## Au8Sr3 (No. 71)
r²SCAN results
DOS at the Fermi level: 0.29 per eV per atom

## BaMg2AsBi (No. 156)
r²SCAN results
lowest q = 0 optical phonon frequency ν_opt (minus sign if imaginary): 69.29 1/cm
isotropic average of the lattice thermal conductivity tensor at 300 K: 3.436 W/(m K)
κ_lat ⊥ c at 300 K: 3.639 W/(m K)
lattice thermal conductivity in the c direction at 300 K: 3.029 W/(m K)
average κ_L at 300 K (isotopically pure): 3.457 W/(m K)

## Ca2GeSiN4 (No. 82), vacant N site (Va_N), μ_i fixed by the host's decomposition phases
r2SCAN with HSE06 band edges results
remark: further charges may be stable
formation energy in the +3 charge state with the Fermi level at the valence band maximum: -1.93 eV
formation energy in the +2 charge state with the Fermi level at the valence band maximum: -1.16 eV
formation energy in the +1 charge state with the Fermi level at the valence band maximum: -0.17 eV
formation energy in the 0 charge state with the Fermi level at the valence band maximum: 2.97 eV
formation energy in the -1 charge state with the Fermi level at the valence band maximum: 6.28 eV

## TaCuZnGa (Pmmm)
r²SCAN results
unsigned quadrupole coupling constant (QCC) of Cu: 21.7 MHz
highest-frequency Cu NQR line: 10.9 MHz
principal EFG component V_zz at the Zn site: 5.86 ×10²¹ V/m²
EFG asymmetry parameter η at the Zn site: 0.46
unsigned quadrupole coupling constant (QCC) of Zn: 17.3 MHz
highest-frequency Zn NQR line: 5.00 MHz

## AgSc2Si2 (No. 127)
r²SCAN results
DOS at the Fermi level: 0.51 per eV per atom

## In6Pd4La (No. 121)
r²SCAN results
width of the hyperbolic region: 0.00 eV
mean ε2 over 800–2500 nm (interband only, no Drude term): 34

## NaClO4·2H2O (No. 2)
r2SCAN+rVV10 results
formation energy from the elements: -0.88 eV/atom

## PbSn2Fe3 (No. 38)
r²SCAN results
D(E) averaged from about 0.4 eV below to about 0.4 eV above E_F: 0.527 states/eV per atom
degree of spin polarisation around E_F: -16.92 %
maximum zone-centre vibrational frequency of the computational cell: 251.8 1/cm
largest atomic spin magnetic moment: 2.702 μ_B
energy relative to the composition-weighted average of FeSn and FePb in their P6/mmm forms: 15.96 meV/atom

## NpBa2Rb2O6 (No. 12)
HSE results
calculated minimum vertical gap between the valence and conduction bands: 4.14 eV

## ScHf9N12 (P2/m), (310) surface, slab: large
RPBE results
hydrogen adsorption energy calculated with the RPBE functional: -0.15 eV
sulfur adsorption energy calculated with the RPBE functional: -1.01 eV
RPBE adsorption energy of H relative to that of S: 0.86 eV

## C14H8Br2 (P21)
r2SCAN+rVV10 results
hole effective mass along [100]: 2.0 m_0
effective mass of holes in the b direction: 20 m_0

## Ga2ZnPt9 (No. 123)
r²SCAN results
gallium 4p occupation number per atom: 2.1
mean energy of the filled gallium 4p states measured from the Fermi level: -4.97 eV

## InZnLiF6 (No. 102)
r²SCAN results
energy above the convex hull: 6 meV/atom
crystal binding energy relative to isolated atoms: 4.02 eV/atom
calculated density: 4.67 g cm⁻³

## PtMgCdSb (No. 216)
r²SCAN results
V/N: 19.8 Å^3/atom

## NbAg3Te2S2 (No. 35)
r2SCAN+rVV10 and r2SCAN results
frequency of the most intense Raman mode: 205 1/cm
percentage share of the strongest Raman line in the spectrum's area: 24
absolute Raman efficiency of the dominant peak: 1800 ×10⁻⁹ per cm per sr
total Raman efficiency S_tot: 7300 ×10⁻⁹ per cm per sr
mean optical dielectric constant: 6.12

## In7HfMg4 (No. 164)
r²SCAN results
B_0: 54 GPa